GeTe3 (P4/mmm) | revTPSS | cell volume 117.8 Å³ | number of formula units Z 1
Ag4Si (I-42m) | GGA-PBEsol | conventional cell volume (10 atoms) 174.2 Å³
Cd2Hg2SeTe3 (R3m) | LDA | unit cell volume (hexagonal axes, 24 atoms) 768.0 Å³
YPtP (P63/mmc) | r²SCAN | volume of the conventional unit cell (Z = 4) 227.6 Å³
CuRuO4 (I41/a) | r2SCAN+rVV10 | volume of the unit cell 268.6 Å³ | number of atoms in the cell 24 | volume per atom 11.19 Å³
Bi2Te2S (P21/m) | r2SCAN+rVV10 | unit cell volume 323.9 Å³ | number of formula units Z 2
CdHg2Se2Te (Cmc21) | GGA-PBEsol | volume of the unit cell (24 atoms) 731.3 Å³
antiperovskite Fe4N | r2SCAN0 | unit cell volume 55.45 Å³ | number of formula units Z 1